Ba₃V₂O₃S₄ in P6₃ by PBEsol+DMFT => electronic heat capacity coefficient γ 80.32 mJ/(mol K²)
BaPuO₂ in R3̄m by r²SCAN+U => energy above hull 57 meV/atom, states at Fermi level 0.32 per eV per atom, unenhanced Sommerfeld coefficient 3.04 mJ/(mol K²), density 9.52 g/cm³, states at Fermi level with spin-orbit coupling 0.31 per eV per atom
Sr2Pd4P3 in I-4m2 by r2SCAN meta-GGA => energy above hull 0.0 meV/atom, cohesive energy 4.32 eV/atom, states at Fermi level 0.35 per eV per atom, unenhanced Sommerfeld coefficient 7.38 mJ/(mol K²), density 6.72 g/cm³
a-Ca₅₄Zr₇Si₁₅B₂₄ by r2SCAN meta-GGA (remark: a learned potential made the glass) => states at Fermi level 0.56 per eV per atom, bare Sommerfeld coefficient 1.6 ×10⁻⁴ k_B/K per atom